Computed values

Q: What does HSE06, as a correction to r²SCAN+rVV10 give for the (2 0 1̄) surface plane of Bi₂Ba₂O₂Te₃ (space group C2/m)?
A: The surface ionization potential from the HSE06 hybrid functional is 4.90 eV and the E_vac − E_CBM (HSE06, most stable face) is 3.21 eV.

Q: What does HSE06, as a correction to r²SCAN+rVV10 give for the (101) surface of CsPrTeCl2 (space group Pnma) (against: GaAs) (remark: 4f levels left out)?
A: The surface ionization potential from the HSE06 hybrid functional is 5.26 eV and the surface HSE06 electron affinity is 2.65 eV.